Computed values

crystal & symmetry & case & functional & remark & cleaving energy [J m-2] \\
\hline
FeS & No. 129 & nanosheet, number of layers: 3 & rev-vdW-DF2 & doubtful & 0.41 \\